DFT results

At the r2SCAN level, Ti₆NbMoGe₄ (C2/m, #12) shows a mean distance from the Nb site to its 12 nearest neighbours of 2.822 Å.